Simulation summary

PET-OMAD-S (machine-learned potential) run on intermetallic RuIr (P-3m1) finished: unit cell volume = 54.64 Å³, number of formula units Z = 2